First-principles data

WFeRu6 [P4/mmm], sheared by +1.12% between the [001] and [110] axes; PBEsol+DMFT (remark: not the ground state); Sommerfeld coefficient γ: 39.168 mJ/(mol K²)